Computed values

[PBE] Na4In3I13 (P-43m): cell volume = 2054 Å³, number of atoms in the cell = 20